Simulation summary

- ScGe2TaO8 [I-4, No. 82]: GGA-PBEsol unit-cell volume 239.1 Å³, number of formula units Z 2
- NaLiO [P213, No. 198]: vdW-DF3-opt2 conventional cell volume (Z = 4) 137.6 Å³
- Mg3HfTiMnN6 [C2, No. 5]: GGA-PBEsol cell volume (24 atoms) 238.0 Å³
- GaAl2N2P [P3m1, No. 156]: GGA-PBEsol volume of the conventional unit cell 81.76 Å³, number of formula units Z 1
- NaCuPdF6 [P42nm, No. 102]: r²SCAN conventional cell volume 225.7 Å³, number of atoms in the cell 18
- Cu3Au-type TiZn3: r2SCAN+rVV10 unit cell volume 57.86 Å³, number of formula units Z 1
- PdNiGe2 [Pmn21, No. 31]: GGA-PBEsol unit cell volume (8 atoms) 116.5 Å³
- CrB-type ScSi [Cmcm, No. 63]: HISS volume of the conventional unit cell 142.8 Å³, number of formula units Z 4
- Al2GeSb2 [Pmm2, No. 25]: r2SCAN+rVV10 unit cell volume (80 atoms) 2230 Å³
- Na2CuTaSe4 [P-42m]: r²SCAN cell volume V 289.0 Å³, number of formula units Z 1
- Zr2Co [I4/mcm, No. 140]: PET-OMat-S (machine-learned potential) unit-cell volume (12 atoms) 222.1 Å³, volume per atom 18.50 Å³
- Cu5Ti5Ta4NbO25 [C2/m, No. 12]: r²SCAN conventional cell volume 2296 Å³, number of formula units Z 4, volume per atom 14.35 Å³